Simulation summary

MgZn2BeO4 [No. 121]; DFT (r2SCAN); n(Zn 3d) per atom summed over filled states 9.9; centre of gravity of the occupied Zn 3d states with respect to the top of the valence band -4.40 eV; n(O 2p) per atom summed over filled states 5.3; centre of gravity of the occupied O 2p states with respect to the top of the valence band -2.62 eV